First-principles data

formula & space group & theory & remark & result \\
\hline
InPO$_{4}$ (indium phosphate) & I4$_{1}$/amd & vdW-DF & - & unit cell volume (Z = 4) 285.4 Å³ \\
Na2LiCoH6 & Fm-3m & PET-OMat-S (machine-learned potential) & - & unit cell volume 351.7 Å³; number of formula units Z 4 \\
NiSO4·H2O & C2/c & HSE06+D3 & D3 may have made this false & unit cell volume 338.4 Å³; number of formula units Z 4 \\
platinum rhodium oxide (PtRhO$_{2}$) & R$\bar{3}$m & DFT (r2SCAN) & - & unit cell volume (hexagonal axes) 142.4 Å³; number of atoms in the cell 12 \\
Dy3GaO6 & Cmc21 & hybrid DFT (HSE06) & - & unit cell volume 528.0 Å³; number of formula units Z 4; volume per atom 13.20 Å³ \\
Ga$_{3}$InAs$_{2}$Sb$_{2}$ & Cm & PET-OMat-S (machine-learned potential) & - & unit cell volume 454.8 Å³; number of formula units Z 2; volume per atom 28.43 Å³ \\
AgPH$_{2}$S & P4$_{1}$ & r2SCANh & - & unit cell volume (20 atoms) 363.8 Å³ \\
SnHgCu$_{2}$Te$_{2}$Se$_{2}$ & C2 & r2SCAN+rVV10 & - & unit cell volume 430.7 Å³; number of formula units Z 2 \\